MS0 gives Pt4Ta (I4/m) a cell volume (10 atoms) of 150.9 Å³.
PET-OMat-S (machine-learned potential) predicts that Fe4Pd3Pt (I4/mmm) has a conventional cell volume of 208.1 Å³ and a number of atoms in the cell of 16.
PBE+U predicts that EuLi2O7Ta2 (I4/mmm) has a volume of the unit cell (Z = 2) of 292.6 Å³.
PET-OMAD-S+D3(BJ) (machine-learned potential) predicts that InSb3STe5 (Cm) has a conventional cell volume of 559.5 Å³, a number of formula units Z of 2 and a volume per atom of 27.98 Å³.
PET-OMAD-S (machine-learned potential) predicts that Hf3VPt4 (I4mm) has a conventional cell volume (16 atoms) of 272.8 Å³.
SCAN+rVV10 gives KSiH3 (P21/m) a volume of the conventional unit cell of 154.0 Å³ and a number of atoms in the cell of 10.
PET-OMAD-S (machine-learned potential) gives Sr2RuGa (R3m) a unit cell volume (hexagonal axes) of 385.9 Å³, a number of formula units Z of 3 and a volume per atom of 32.16 Å³.
MACE-MPA-0 (machine-learned potential) predicts that ordered Hf0.75Ti0.25Si (Cmmm) has a unit cell volume (16 atoms) of 292.1 Å³.
r2SCAN+U gives AgMo2O7 (P21) a conventional cell volume (Z = 2) of 321.0 Å³.
PBEsol+D3(BJ) gives AlInO3 (R3m) a cell volume V (hexagonal axes, 15 atoms) of 163.7 Å³.
PBEsol predicts that CIn6S (P-6m2) has a unit cell volume of 217.5 Å³ and a number of formula units Z of 1.
PET-MAD-S 1.6 (machine-learned potential) gives SSb3Se2 (P-3m1) a unit cell volume (Z = 1) of 150.1 Å³.
rev-vdW-DF2 predicts that ordered In0.5Ga0.5S0.5Se0.5 (P3m1) has a unit-cell volume of 102.4 Å³ and a number of atoms in the cell of 4.
MACE-MPA-0 (machine-learned potential) predicts that Pd3PtSi2 (I-42d) has a unit-cell volume (Z = 4) of 375.9 Å³.
PBE+D3(BJ) predicts that CaCdI4 (P2/m) has a volume of the conventional unit cell of 224.1 Å³ and a number of formula units Z of 1.
LDA gives Ti (Im-3m) a cell volume V of 31.71 Å³ and a number of atoms in the cell of 2.
r²SCAN predicts that Ba2CrO6Ru (P-6m2) has a cell volume V of 267.4 Å³ and a number of formula units Z of 2.
BLYP predicts that BaDy2CuO5 (Pnma) has a conventional cell volume of 526.0 Å³, a number of formula units Z of 4 and a volume per atom of 14.61 Å³.
MACE-MPA-0 (machine-learned potential) gives IrRu3Se8 (R-3) a unit cell volume (hexagonal axes) of 656.3 Å³ and a number of atoms in the cell of 36.
r2SCAN+rVV10 gives Ag2Cs2SSe (P2_1/m) a unit cell volume of 480.8 Å³, a number of formula units Z of 2 and a volume per atom of 40.07 Å³.
PBEsol gives Ti5Ga3 (I4/mcm) a volume of the conventional unit cell (Z = 4) of 503.6 Å³.
LDA predicts that BaKO6Ti2 (P4/mmm) has a cell volume (Z = 1) of 120.4 Å³.
r²SCAN predicts that CaMoO24Y12Zr2 (P-1) has a cell volume (Z = 1) of 587.2 Å³.
CHGNet 0.3.0 (machine-learned potential) gives AlCu4InS6 (Cm) a cell volume V of 463.2 Å³ and a number of formula units Z of 2.